crystal; space group; functional; specific heat c at room temperature [J g⁻¹ K⁻¹]
Ca1 Ni4 O8; R-3m; r2SCAN+U; 0.568
tin disulfide (SnS2); Fd-3m; DFT-r2SCAN; 0.375
Ge1 Si3; P-4m2; DFT-r2SCAN; 0.527